Simulation summary

Calculations on CuBa2F6 (I4/mmm) with r2SCAN yield a largest local spin moment inside an integration sphere of 0.74 Bohr magnetons.